KSbO2 [C2/c] by HSE06 (remark: without LO-TO splitting) -> maximum zone-center phonon frequency (no LO-TO splitting) 631 cm⁻¹
Pt3CoGeSi3 [Pm] by PET-OMat-S (machine-learned potential) (remark: without LO-TO splitting) -> maximum zone-center phonon frequency (no LO-TO splitting) 398 cm⁻¹
AlRu2Nb3 [P4/mmm] by PBEsol (remark: without LO-TO splitting) -> maximum zone-center phonon frequency (no LO-TO splitting) 302 cm⁻¹
chalcopyrite zinc silicon arsenide by PBEsol (remark: without LO-TO splitting) -> maximum zone-center phonon frequency (no LO-TO splitting) 390 cm⁻¹